DFT results

La₂PdGa₈ [P4/mmm, tetragonal] was studied in DFT-r2SCAN, where its Pd quadrupolar coupling constant CQ (absolute value) equals 39.3 MHz and its highest NQR transition frequency for Pd equals 11.8 MHz.
skutterudite YRu₄P₁₂ was studied in DFT-r2SCAN, where its interband part of Im ε(ω) at a photon energy of 3 eV equals 13 and its interband part of Im ε(ω) at a photon energy of 5 eV equals 17.
Within HSE06+BSE, N [P-1] (at 3 GPa) is found to have a binding energy E_bind of the lowest momentum-direct exciton of 4.664 eV, an energy of the first bright exciton of 7.436 eV and an index of refraction n at a wavelength of 589 nm accounting for electron-hole attraction of 1.529. When N2 (solid) at ambient pressure is measured, the refractive index is 1.22 (4 K).
Cs₂CePu₂Se₆ [C2/m, monoclinic] was studied in r2SCAN+rVV10, where its E_hull equals 19 meV/atom, its cohesive energy equals 4.52 eV atom⁻¹, its mass density equals 5.74 g cm⁻³ and its formation enthalpy with spin-orbit coupling equals -1.840 eV atom⁻¹.
caesium copper trichloride [C2/c, monoclinic] was studied in r2SCAN+U+rVV10, where its average Bader charge of Cs equals 0.88 e, its average Bader charge of Cu equals 1.02 e and its average Bader charge of Cl equals -0.63 e.
Within DFT-r2SCAN, Zr₃Mn₂Ag [P4/mmm, tetragonal] is found to have an EFG tensor eigenvalue Vzz for Mn of -1.27 ×10²¹ V/m², an asymmetry parameter η of the Mn EFG tensor of 0.00, a Mn quadrupolar coupling constant CQ (absolute value) of 10.1 MHz, a highest NQR transition frequency for Mn of 3.04 MHz, an EFG tensor eigenvalue Vzz for Ag of -6.73 ×10²¹ V/m² and an asymmetry parameter η of the Ag EFG tensor of 0.00.
Within DFT-r2SCAN, ordered Mg₀.₅Zn₀.₅Sc [Fm3̄m, cubic] is found to have an E_form of -0.2 eV atom⁻¹.
P63/mmc Al5C3N(0001) on R-3m Ba2NF(10-14) was studied in r2SCAN+rVV10 with HSE06 band edges, where its valence band offset (Al₅C₃N relative to Ba₂NF) equals -0.42 eV and its conduction band offset (Al₅C₃N relative to Ba₂NF) equals 0.04 eV.